First-principles data

Q: What does r2SCAN+rVV10 give for Ag8SnTe6 (Pmn21, No. 31)?
A: The nearest neighbours (Ag–Te) is 2.69 Å and the nearest neighbours (Sn–Te) is 2.70 Å.